| compound | symmetry | case | theory | remark | result | expt. |
|---|---|---|---|---|---|---|
| TaPd2 | Immm | -1.5% biaxial strain in the (100) plane | r2SCAN meta-GGA | - | lowest optical phonon at the zone centre (negative if imaginary) 121.9 cm⁻¹ | - |
| tetragonal U₂Ru₂Ga | P4/mbm | - | DFT (PBEsol) | - | lowest optical phonon at the zone centre (negative if imaginary) 59.04 cm⁻¹ | - |
| ZrCoNi6 | P4/mmm | - | MACE-MPA-0 (machine-learned potential) | - | lowest optical phonon at the zone centre (negative if imaginary) 116.3 cm⁻¹ | - |
| Ga3AlAs2Sb2 | P3m1 | -2% biaxial strain in the (11-20) plane | PET-MAD-S 1.6 (machine-learned potential) | - | lowest optical phonon at the zone centre (negative if imaginary) 42.10 cm⁻¹ | - |
| monoclinic Au₂AgNiIn₂ | C2 | +3% biaxial strain parallel to (010) | HSE06 hybrid DFT | doubtful: it relaxed to a cell whose proportions differ from the given one's by over 8% | lowest optical phonon at the zone centre (negative if imaginary) 33.52 cm⁻¹ | - |
| trigonal Na₃ClF₂ | P3̄m1 | - | SOGGA11 | - | lowest optical phonon at the zone centre (negative if imaginary) 75.53 cm⁻¹; mean electronic relative permittivity 1.855; long-wavelength refractive index (mean over directions) 1.362; birefringence (extraordinary less ordinary index) -0.019 | - |
| orthorhombic SrZn₂O₃ | Immm | - | MACE-MPA-0 (machine-learned potential) | - | lowest optical phonon at the zone centre (negative if imaginary) 86.97 cm⁻¹ | - |
| rhombohedral In₄SbAs₃Ge₄S₄ | R3m | - | PET-OMat-S (machine-learned potential) | - | lowest optical phonon at the zone centre (negative if imaginary) -64.63 cm⁻¹ | - |
| V4HfSiN2 | P-6m2 | - | DFT (PBEsol) | - | lowest optical phonon at the zone centre (negative if imaginary) 57.47 cm⁻¹ | - |
| orthorhombic MgCN₂ | Pnma | - | r2SCAN meta-GGA | - | lowest optical phonon at the zone centre (negative if imaginary) 113.7 cm⁻¹; mean lattice thermal conductivity at 300 K 13.42 W/(m K); mean lattice thermal conductivity at 300 K with a single isotope of each element 13.87 W/(m K) | - |
| trigonal In₂GaPBi₂ | P3m1 | - | r2SCAN meta-GGA | metallic, and in good metals electrons carry most of the heat; the lattice part leaves out scattering by electrons, so may be too high | lowest optical phonon at the zone centre (negative if imaginary) 25.53 cm⁻¹; mean lattice thermal conductivity at 300 K 4.894 W/(m K); lattice thermal conductivity across the c axis at 300 K 5.254 W/(m K); mean lattice thermal conductivity at 300 K with a single isotope of each element 4.906 W/(m K) | - |
| tetragonal Na₃PO₄ | I4̄2m | - | DFT (PBEsol) | - | lowest optical phonon at the zone centre (negative if imaginary) 129.2 cm⁻¹; mean electronic relative permittivity 2.294; long-wavelength refractive index (mean over directions) 1.514; birefringence (extraordinary less ordinary index) 0.008 | Na3PO4 (P-421c): refractive index 1.508 (at 589 nm, greatest principal value) |
| tetragonal Sr₂Cu₂MgO₂Se₂ | I4/mmm | - | r²SCAN+D3(BJ)-ATM | - | lowest optical phonon at the zone centre (negative if imaginary) 39.15 cm⁻¹; mean electronic relative permittivity 5.983; long-wavelength refractive index (mean over directions) 2.446 | - |
| triclinic C₅H₅N₃O | P1̄ | at 4 GPa | r²SCAN+D3(BJ) | - | lowest optical phonon at the zone centre (negative if imaginary) 63.43 cm⁻¹ | - |
| GaAl4Sb5 | I-4 | - | MACE-MPA-0 (machine-learned potential) | - | lowest optical phonon at the zone centre (negative if imaginary) 75.69 cm⁻¹ | - |
| InGa6As5Sb2 | Imm2 | +1% biaxial strain in the (001) plane | PET-OMAD-S (machine-learned potential) | - | lowest optical phonon at the zone centre (negative if imaginary) 34.98 cm⁻¹ | - |
| rhombohedral perovskite KNbO₃ | - | +0.75% axial strain in the [11̄00] direction | r2SCAN meta-GGA | doubtful: the cells may differ in a second way, such as a distortion that only some of them made, so their differences needn't come from the stated change | lowest optical phonon at the zone centre (negative if imaginary) 185.1 cm⁻¹; mean electronic relative permittivity 4.863 | unstrained KNbO3 (Amm2): electronic permittivity 4.69 |
| trigonal Cd₅SnS₄Te₂ | P3m1 | at the lattice parameters of Cd₅ZnS₄Te₂ | PET-OMat-S (machine-learned potential) | - | lowest optical phonon at the zone centre (negative if imaginary) -29.53 cm⁻¹ | - |
| tetragonal AgCuSn₄ | P4/mmm | - | r2SCAN meta-GGA | - | lowest optical phonon at the zone centre (negative if imaginary) 47.02 cm⁻¹ | - |
| trigonal Os₃As₂ | P3̄m1 | [0001], [112̄0] shear strain component = +3% | r2SCAN meta-GGA | - | lowest optical phonon at the zone centre (negative if imaginary) 76.80 cm⁻¹ | - |
| tetragonal NaYW₂O₈ | I4̄ | - | PET-OMAD-S (machine-learned potential) | - | lowest optical phonon at the zone centre (negative if imaginary) 71.76 cm⁻¹ | - |
| trigonal ZrMoSe₃Te | P3m1 | [11̄00], [0001] shear strain component = +3% | rVV10 | - | lowest optical phonon at the zone centre (negative if imaginary) 19.06 cm⁻¹ | - |
| tetragonal MgTaIr₂ | P4/mmm | - | HSE06 hybrid DFT | - | lowest optical phonon at the zone centre (negative if imaginary) 109.8 cm⁻¹ | - |
| ScLi2Sb | P4/mmm | - | PET-OMAD-S (machine-learned potential) | - | lowest optical phonon at the zone centre (negative if imaginary) 100.0 cm⁻¹ | - |